Compound & Symmetry & Method & Remark & Mixing enthalpy (reference states: Rb and Na, both in space group Im$\bar{3}$m) [meV/atom] \\
\hline
RbNa$_{2}$ & P$\bar{3}$m1, No. 164 & GGA-PBEsol & doubtful: the cell and its end members may not have kept one structure & 45.76 \\